[r2SCAN+rVV10] Rh2P(110)/Bi2S3(100) (remark: this method failed a lab check: work of separation): work of separation = 1.09 J/m²
[r2SCAN+rVV10] Na2O(111)–Fe(110) interface (remark: this method failed a lab check: a work of adhesion's change between two substrates): work of separation = 0.600 J/m², work of adhesion (at most twice the metal's surface energy) = 0.602 J/m², contact angle = 142 degrees
[rVV10] Zr3SnSTe7 (P3m1): volume = 31.1 Å³/atom
[r2SCAN meta-GGA] Ca2CuIn3 (Pmm2): permittivity at 633 nm (ε1) = -9.6, permittivity at 633 nm (ε2) = 22